| Crystal | Space group | Theory | Bulk modulus B [GPa] |
|---|---|---|---|
| orthorhombic AlGe$_3$Y$_4$ | Pmm2 | r²SCAN | 81 |
| rhombohedral Cu$_3$Te$_8$Zr$_3$ | R$\bar{3}$m | r²SCAN | 57 |
| rhombohedral Al$_8$La$_3$Zr | R3m | r²SCAN | 79 |
| orthorhombic Co$_2$Te | Cmcm | r²SCAN+rVV10 | 40 |
| orthorhombic Ag$_5$Ba$_2$Pd$_5$ | Pmmm | r²SCAN | 88 |
| SmPtGe2 | Immm | r²SCAN | 121 |
| Ba2Mg3Al | R-3m | r²SCAN | 27 |
| Mg2FeIrO6 | R3 | r²SCAN+U | 182 |